HSE run on CaAg2GaGe in I4mm finished: lowest optical phonon at the zone centre (negative if imaginary) = 60.65 cm⁻¹
GGA-PBEsol run on SrBa2O3 in P-3m1 finished: lowest optical phonon at the zone centre (negative if imaginary) = 56.87 cm⁻¹, mean electronic relative permittivity = 4.186, mean linear thermal expansion coefficient at 300 K = 14.11 10⁻⁶/K, thermal expansion coefficient across the c axis at 300 K = 14.01 10⁻⁶/K, thermal expansion coefficient along the c axis at 300 K = 14.30 10⁻⁶/K, mean Grüneisen parameter at 300 K = 1.743
GGA-PBEsol run on Au2B in P63/mmc finished: lowest optical phonon at the zone centre (negative if imaginary) = 43.91 cm⁻¹, resistivity from phonons at 300 K (in the basal plane) = 15.31 μΩ cm, resistivity from phonons at 300 K (along c) = 10.92 μΩ cm, electron-phonon coupling constant λ = 0.497, electrons' mean free path at 300 K = 7.673 nm
GGA-PBEsol run on AgNb8 in I4/mmm, -1% biaxial strain parallel to (001) finished: lowest optical phonon at the zone centre (negative if imaginary) = 111.2 cm⁻¹
HSE06+D3 run on YTeBr in Pmmn finished: lowest optical phonon at the zone centre (negative if imaginary) = 47.81 cm⁻¹
GGA-PBEsol run on CuIr2Mo in P4/mmm finished: lowest optical phonon at the zone centre (negative if imaginary) = 104.3 cm⁻¹, resistivity from phonons at 300 K (in the basal plane) = 12.12 μΩ cm, resistivity from phonons at 300 K (along c) = 17.73 μΩ cm, electron-phonon coupling constant λ = 0.624, electrons' mean free path at 300 K = 4.495 nm
GGA-PBEsol run on LiFeSeS in I212121 (remark: not the ground state; doubtful) finished: lowest optical phonon at the zone centre (negative if imaginary) = 65.42 cm⁻¹
r2SCAN+rVV10 run on TiSeTe in P3m1 finished: lowest optical phonon at the zone centre (negative if imaginary) = 107.7 cm⁻¹